Computed values

PBEsol+DMFT predicts that ScZrTi2P2 (space group No. 107) has a linear specific heat coefficient γ of 12.996 mJ/(mol K²).

PBEsol+DMFT gives the (110) surface of Zr2RuZn (space group No. 123) (film 4.6 angstroms in thickness) a linear specific heat coefficient γ of 10.872 mJ/(mol K²).

r2SCAN meta-GGA predicts that La2SnSi2 (space group Cmmm) has an energy above the convex hull of 8 meV per atom, a cohesive energy (E_coh) of 4.88 eV atom⁻¹, a Fermi-level density of states of 0.55 per eV per atom, a γ_bare of 6.45 mJ/(mol K²), a ρ of 5.89 g/cm3 and a formation energy with SOC of -0.790 eV atom⁻¹.

r2SCAN meta-GGA predicts that Y3CoIn (space group No. 2) has an energy above the convex hull of 99 meV per atom, a cohesive energy (E_coh) of 4.17 eV atom⁻¹, a Fermi-level density of states of 0.61 per eV per atom, a γ_bare of 7.15 mJ/(mol K²) and a ρ of 5.61 g/cm3.